Task: estimate the HSE06 result for GaZnAsTe (space group R3m, rhombohedral).
Answer: Heyd–Scuseria–Ernzerhof (HSE06) bulk modulus B 58 GPa, elastic shear modulus μ at the HSE06 level 34 GPa and Young's modulus E from the HSE06 hybrid functional 85 GPa

In the lab, BaIF (P4/nmm) shows a bulk modulus of 47 GPa.
Q: What does HSE06 give for matlockite-type BaIF (space group P4/nmm)?
A: The Heyd–Scuseria–Ernzerhof (HSE06) bulk modulus B is 19 GPa, the elastic shear modulus μ at the HSE06 level is 12 GPa and the Young's modulus E from the HSE06 hybrid functional is 30 GPa.

Task: estimate the HSE06 result for SrGeTeO6 (space group P312, trigonal).
Answer: Heyd–Scuseria–Ernzerhof (HSE06) bulk modulus B 112 GPa, elastic shear modulus μ at the HSE06 level 57 GPa and Young's modulus E from the HSE06 hybrid functional 145 GPa

Task: estimate the HSE06 result for IrCuS3 (space group Cmc2_1, orthorhombic).
Answer: Heyd–Scuseria–Ernzerhof (HSE06) bulk modulus B 134 GPa, elastic shear modulus μ at the HSE06 level 63 GPa and Young's modulus E from the HSE06 hybrid functional 163 GPa

Task: estimate the HSE06 result for MgLu2Se4 (space group Imma, orthorhombic).
Answer: Heyd–Scuseria–Ernzerhof (HSE06) bulk modulus B 50 GPa, elastic shear modulus μ at the HSE06 level 33 GPa and Young's modulus E from the HSE06 hybrid functional 81 GPa

Q: What does HSE06 give for NiNaBO3 (space group P2_13, cubic)?
A: The Heyd–Scuseria–Ernzerhof (HSE06) bulk modulus B is 65 GPa, the elastic shear modulus μ at the HSE06 level is 30 GPa and the Young's modulus E from the HSE06 hybrid functional is 78 GPa.

Q: What does HSE06 give for CuAgS (space group Cmcm, orthorhombic) (remark: relaxed again to a volume 8% larger than its try's)?
A: The Heyd–Scuseria–Ernzerhof (HSE06) bulk modulus B is 41 GPa, the elastic shear modulus μ at the HSE06 level is 15 GPa and the Young's modulus E from the HSE06 hybrid functional is 39 GPa.